{"formula": "rhombohedral Ti2Ta3WOs4", "sg": "R-3m, rhombohedral", "xc": "GGA-PBE", "cell volume (hexagonal axes) [Å³]": 474.9, "number of atoms in the cell": 30, "volume per atom [Å³]": 15.83}
{"formula": "orthorhombic InYSe2", "sg": "Cccm, orthorhombic", "xc": "r²SCAN", "cell volume [Å³]": 420.4, "number of atoms in the cell": 16}
{"formula": "monoclinic BaAgScTe3", "sg": "P21/m, monoclinic", "xc": "r2SCAN+rVV10", "cell volume (12 atoms) [Å³]": 372.0}
{"formula": "foordite (SnNb2O6)", "xc": "GGA-PBEsol", "cell volume (36 atoms) [Å³]": 463.7}
{"formula": "monoclinic Ga4PN2Sb", "sg": "Pm, monoclinic", "xc": "SevenNet-0 (machine-learned potential)", "remark": "doubtful: it relaxed to a cell whose proportions differ from the given one's by over 8%", "cell volume (8 atoms) [Å³]": 141.4}
{"formula": "cubic Na6OTe2", "sg": "Fm-3m, cubic", "xc": "LDA", "cell volume (36 atoms) [Å³]": 829.6}
{"formula": "monoclinic NbMoSn2S8", "sg": "C2/m, monoclinic", "xc": "MACE-MPA-0 (machine-learned potential)", "cell volume (Z = 2) [Å³]": 538.4}
{"formula": "cubic Nb3W", "sg": "Fm-3m, cubic", "xc": "PET-OMAD-S (machine-learned potential)", "cell volume [Å³]": 272.1, "number of atoms in the cell": 16}
{"formula": "Sr2Y3Te6", "sg": "C2/m", "xc": "r2SCAN+rVV10", "cell volume [Å³]": 762.7, "number of formula units Z": 2}
{"formula": "tetragonal LiMgAg", "sg": "I4mm, tetragonal", "xc": "GGA-PBEsol", "cell volume [Å³]": 102.9, "number of atoms in the cell": 6, "volume per atom [Å³]": 17.15}
{"formula": "CaSiO3", "sg": "I4/mcm", "xc": "HSE", "cell volume (Z = 4) [Å³]": 181.6}
{"formula": "zinc-blende GaN", "sg": "F-43m", "xc": "GGA-PBEsol", "cell volume [Å³]": 90.90, "number of formula units Z": 4}
{"formula": "cubic ZrZn3", "sg": "Pm-3m, cubic", "xc": "GGA-PBEsol", "cell volume (Z = 1) [Å³]": 64.35, "volume per atom [Å³]": 16.09}
{"formula": "orthorhombic W3Ta3Al2", "sg": "Pmm2, orthorhombic", "xc": "MS1", "cell volume (8 atoms) [Å³]": 128.6, "volume per atom [Å³]": 16.07}
{"formula": "tetragonal SrNi2Ge2", "sg": "I4/mmm, tetragonal", "xc": "GGA-PBE", "cell volume [Å³]": 181.6, "number of atoms in the cell": 10}
{"formula": "triclinic Np2I8Br", "sg": "P1, triclinic", "xc": "r2SCAN+rVV10", "cell volume [Å³]": 449.1, "number of atoms in the cell": 11}
{"formula": "Mn6AlSi", "sg": "P4/mmm", "xc": "r²SCAN", "cell volume (8 atoms) [Å³]": 101.4}
{"formula": "monoclinic ordered IrNi3Ge0.5Si3.5", "sg": "Pm, monoclinic", "xc": "SevenNet-l3i5 (machine-learned potential)", "cell volume (16 atoms) [Å³]": 207.8}
{"formula": "monoclinic SrMg31Ru32P32", "sg": "Cm, monoclinic", "xc": "r²SCAN", "cell volume [Å³]": 2826, "number of atoms in the cell": 192}
{"formula": "trigonal ZnS", "sg": "P3m1, trigonal", "xc": "PET-MAD-S 1.6+D3(BJ) (machine-learned potential)", "cell volume (Z = 10) [Å³]": 385.4, "volume per atom [Å³]": 19.27}
{"formula": "orthorhombic CoRh3Cu4Al8", "sg": "Imm2, orthorhombic", "xc": "r²SCAN", "cell volume [Å³]": 413.6, "number of atoms in the cell": 32}
{"formula": "PtSb2S4", "sg": "P21/m", "xc": "r2SCAN+rVV10", "cell volume [Å³]": 334.5, "number of atoms in the cell": 14, "volume per atom [Å³]": 23.89}
{"formula": "cubic Ni3Pb", "sg": "Pm-3m, cubic", "xc": "GGA-PBEsol", "cell volume (Z = 1) [Å³]": 52.72}
{"formula": "Y2Mo2O7", "sg": "Fd-3m", "xc": "r²SCAN", "cell volume (88 atoms) [Å³]": 1083}